Formula & Space group & Functional & Remark & Formation energy from the elements [eV atom⁻¹] \\
\hline
Ba$_3$Mn$_2$O$_5$ & Immm, orthorhombic & HSE & not the ground state & -2.24 \\
CsKRb2Mg4Sb4 & I4mm & PBEsol+D3(BJ) & doubtful: it includes the strain energy of another functional's geometry & -0.59 \\